Calculated properties

DFT-r2SCAN run on LiIO3 (No. 173) finished: electron mass (in the ab plane) = 1.2 m_e, electron mass (along c) = 0.90 m_e
DFT-r2SCAN run on amorphous Fe65B22P13 (remark: a learned potential made the glass) finished: harmonic heat capacity (100 K) = 0.235 J/(g K), harmonic heat capacity (150 K) = 0.344 J/(g K), harmonic heat capacity (200 K) = 0.414 J/(g K), harmonic heat capacity (250 K) = 0.459 J/(g K), harmonic heat capacity (300 K) = 0.489 J/(g K), harmonic heat capacity (400 K) = 0.525 J/(g K)
r2SCAN+rVV10 run on R-3m Bi3Se4(0001) on P63mc ZnS(0001)B [4H polytype], fit 2 finished: shortest distance across = 3.61 Å, interface dipole = -0.0433 eV
DFT-r2SCAN run on Ta5Ni4P4 (No. 87) finished: elastic constant (C11) = 383 GPa, elastic constant (C12) = 162 GPa, elastic constant (C13) = 173 GPa, elastic constant (C33) = 394 GPa, elastic constant (C44) = 142 GPa, elastic constant (C66) = 120 GPa
DFT-r2SCAN run on β-Li5AlO4, at 300 K finished: frequency below which heat is carried (50%) = 106 cm-1, frequency below which heat is carried (90%) = 240 cm-1
SCAN+rVV10 run on MnAl6 (No. 63), Cd-on-Al substitution (Cd(Al)) (site 1 of 3), 1 in 36 finished: density of states within about 0.4 eV of the Fermi level = 0.335 states/eV per atom
DFT-r2SCAN run on Mn3Zn (No. 123) finished: shear modulus = 55 GPa, Young's modulus = 137 GPa
r2SCAN+rVV10 run on graphite-type C(0001) with a Na(110) overlayer finished: spacing = 2.75 Å